With r2SCAN with HSE06 band edges, we obtain for In-site Pr in InAlN₂ in Pmc2₁ (Δμ from equilibrium with the host's decomposition products) a formation energy with Fermi level in mid gap of 1.16 eV.
With vdW-DF, we obtain for SbGeSi6 in R3 (remark: doubtful: it includes the strain energy of another functional's geometry) an energy of formation of 0.3 eV per atom.